crystal, space group, system, method, result
VO(AsO₄), P4/n, element: Li, r2SCAN, average binding energy Eb of Li in the voids of the host lattice 3.36 eV per atom; average Li intercalation voltage 3.36 V; volumetric strain ΔV/V0 due to filling with Li 9.9 %; lithium atoms accommodated per host formula unit 1; energy above the convex hull of competing phases when fully loaded with lithium 30 meV per atom
Ca₂Ni₃Mn₂O₁₂, C2/m, element: Li, r2SCAN+U, average binding energy Eb of Li in the voids of the host lattice 3.93 eV per atom; average Li intercalation voltage 3.93 V; volumetric strain ΔV/V0 due to filling with Li 3.6 %; lithium atoms accommodated per host formula unit 1; energy above the convex hull of competing phases when fully loaded with lithium 27 meV per atom
CoF4, P21/c, element: Li, r2SCAN+U, average binding energy Eb of Li in the voids of the host lattice 6.64 eV per atom; average Li intercalation voltage 6.64 V; volumetric strain ΔV/V0 due to filling with Li 2.3 %; lithium atoms accommodated per host formula unit 0.5; energy above the convex hull of competing phases when fully loaded with lithium 25 meV per atom
Li4Fe3O8, C2, element: Li, r2SCAN+U, average binding energy Eb of Li in the voids of the host lattice 4.22 eV per atom; average Li intercalation voltage 4.22 V; volumetric strain ΔV/V0 due to filling with Li 2.0 %; energy above the convex hull of competing phases when fully loaded with lithium 19 meV per atom
MnV₂O₇, C2, element: Li, r2SCAN+U, average binding energy Eb of Li in the voids of the host lattice 4.14 eV per atom; average Li intercalation voltage 4.14 V; volumetric strain ΔV/V0 due to filling with Li 7.7 %; lithium atoms accommodated per host formula unit 1; energy above the convex hull of competing phases when fully loaded with lithium -7 meV per atom